HSEsol gives BaTm₂CuO₅ (space group Pnma) (remark: 4f moments left out) a Cu spin magnetic moment m_s of 0.70 μ_B.
vdW-DF-cx gives Rb2CuCl4 (space group Cmce) a Cu spin magnetic moment m_s of 0.43 μ_B.